Calculated properties

Within r²SCAN, Ba4CuInS6 (P21/c) is found to have a r2SCAN Eg w/o SOC of 1.70 eV.
Within HSE, CdCl₃Tl (Pnma) is found to have a calculated bandgap of 4.01 eV.
the KS₃Sn(12̄0) surface (P1̄) was studied in r2SCAN+rVV10 (remark: perhaps lowered by a distortion), where its surface energy γ equals 0.35 J/m².
Within r2SCAN+rVV10 with HSE06 band edges, the Cs₂TeCl₆(100) [Fm3̄m]/TaON(100) [P2₁/c] interface is found to have a valence band lineup (Cs₂TeCl₆ measured from TaON) of -0.344 eV and a conduction band lineup (Cs₂TeCl₆ measured from TaON) of -0.233 eV.
Br₆NaTl₂V (R3̄) was studied in r2SCAN+U+rVV10, where its NN V–Br separation equals 2.54 Å, its NN Na–Br separation equals 2.86 Å and its NN Tl–Br separation equals 3.30 Å.
Within r2SCAN+rVV10, CeCsFS₂ (P2₁/m) is found to have a formation energy of -2.45 eV/atom.
S₃TaTl (Pnma) was studied in HSE, where its formation energy equals -0.90 eV/atom.
CuHgO₄Pt (Imma) was studied in r2SCAN shifted to the HSE06 gap, where its index of refraction for a-polarized light (589 nm) equals 2.90, its refractive index n along [010] at λ = 589 nm equals 3.03 and its c-axis refractive index at 589 nm equals 2.85.
The (001) surface of NiCu3 (Pmmm) (ending in half a plane of Cu over Cu and Ni) was studied in r²SCAN, where its surface energy γ equals 1.92 J/m².
A copper interstitial defect in beta-O₂Te (Pbca) was studied in r2SCAN+rVV10 with HSE06 band edges (remark: further charges may be stable), where its zero-phonon line for electron capture in charge state +2 equals 1.97 eV, its relaxation energy E_rel (electron capture, initial charge +2) equals 1.09 eV, its average phonon energy for electron capture in charge state +2 equals 41 meV, its PL band maximum ħω_max for radiative capture of a CBM electron in charge state +2 equals 0.87 eV and its emission bandwidth at room temperature for electron capture by a center of charge +2 equals 0.61 eV.
Within r²SCAN, N₇P₃Sr₃ (P2/c) is found to have an rms displacement u_rms of Sr along [100] at T = 298 K of 0.075 Å, an rms displacement of Sr along the b axis at 298 K of 0.089 Å, a √⟨u_c²⟩ of Sr at 298 K of 0.085 Å, an rms displacement u_rms of P along [100] at T = 298 K of 0.059 Å, an rms displacement of P along the b axis at 298 K of 0.061 Å and a √⟨u_c²⟩ of P at 298 K of 0.059 Å.
CsO (Cmce) (+0.75% uniaxial strain along [010]) was studied in GAM, where its static k value equals 9.3.
Y2Ti2O5S2 (I4/mmm) (at 600 K) was studied in r²SCAN, where its κ-weighted median phonon group velocity for transport along the most conductive direction equals 3.0 km s⁻¹ and its median phonon lifetime (heat-carrying modes, κ_max direction) equals 2.5 ps.
Cs₃La₂S₆Tb (C2/m) was studied in r2SCAN+rVV10 shifted to the HSE06 gap (remark: 4f levels left out), where its direct optical absorption onset E_onset at 1 μm⁻¹ equals 3.50 eV, its calculated absorption onset relative to the band gap equals 0.28 eV, its direct optical absorption onset E_onset at 10 μm⁻¹ equals 3.69 eV, its direct-transition absorption coefficient α(589 nm) equals 0.00 per μm and its η_max of an ideal 0.5 μm thick solar cell (direct transitions only) equals 1.2 %.
Within r²SCAN, As₂O₆Sr (P3̄1m) is found to have a crystallographic density Dx of 4.93 g/cm3, a signed distance to the hull of all other phases (positive above) of -93 meV/atom and a cohesive energy of 4.66 eV/atom.
Within WC, Ag₂Ga₂Sc (I4/mmm) (on the lattice of YAg2Ga2) is found to have a mean density of states in a window of roughly ±0.2 eV centred on EF of 0.593 states/eV per atom.